First-principles data

r²SCAN run on Cs3NbPo4 [I-43m] finished: cell volume V (Z = 2) = 826.5 Å³, volume per atom = 51.66 Å³
r²SCAN run on Pd2Au2Zn [I4/mmm] finished: cell volume V (10 atoms) = 155.4 Å³
WC run on Au2CdSiSe4 [I-42m] finished: cell volume V (Z = 2) = 399.5 Å³, volume per atom = 24.97 Å³
HSE06 run on TlCuHfSe3 [Cmcm] finished: cell volume V (Z = 4) = 580.1 Å³, volume per atom = 24.17 Å³
PET-OMat-S (machine-learned potential) run on WRu2Zn [P4/mmm] finished: cell volume V (Z = 1) = 57.79 Å³
r2SCAN+SOC run on In2AlN2P [P3m1] finished: cell volume V = 201.9 Å³, number of atoms in the cell = 12
PET-MAD-S 1.6 (machine-learned potential) run on PbSn3O8 [Cmmm] finished: cell volume V (24 atoms) = 301.6 Å³, volume per atom = 12.57 Å³
r²SCAN run on K4PuO5 [P-1] finished: cell volume V (20 atoms) = 354.0 Å³
HISS run on HfPdGa2 [P4/mmm] finished: cell volume V (Z = 1) = 65.71 Å³
r2SCAN+D3(BJ) run on WTiMo2S8 [P-6m2] finished: cell volume V (12 atoms) = 218.0 Å³
PBEsol run on PdNiAuIn [Pmmm] finished: cell volume V = 61.05 Å³, number of atoms in the cell = 4
r²SCAN run on Sr2CaMgCl8 [Cmmm] finished: cell volume V (24 atoms) = 697.6 Å³
r2SCAN+SOC run on LiZr4In [Cmmm] finished: cell volume V = 264.2 Å³, number of atoms in the cell = 12
PBEsol run on RbTaSCl4 [C2] finished: cell volume V (14 atoms) = 386.6 Å³
r2SCAN+U run on MnReF6 [I4/m] finished: cell volume V (16 atoms) = 253.6 Å³
PBE run on TbSmFe [P21/c] finished: cell volume V = 290.3 Å³, number of atoms in the cell = 12
r²SCAN run on TaRh2Zn [Fm-3m] finished: cell volume V = 233.3 Å³, number of formula units Z = 4
r²SCAN run on Cs3Sb2I7Br2 [C2] finished: cell volume V (28 atoms) = 1303 Å³, volume per atom = 46.53 Å³
r²SCAN run on Hf2MoFe3 [R-3m] finished: cell volume V (hexagonal axes) = 275.6 Å³, number of formula units Z = 3
PBEsol run on Zr5Te4 [I4/m] finished: cell volume V (18 atoms) = 437.5 Å³
rVV10 run on GeSSe [Cmmm] finished: cell volume V = 312.4 Å³, number of formula units Z = 4
r2SCANh run on Bi8ScIn7O24 [P1] finished: cell volume V = 558.8 Å³, number of formula units Z = 1
r2SCAN+rVV10 run on CsPt3In5Ga [P-3m1] finished: cell volume V (20 atoms) = 528.8 Å³
PBE run on GePtF6 [R-3m] finished: cell volume V (hexagonal axes, 24 atoms) = 426.2 Å³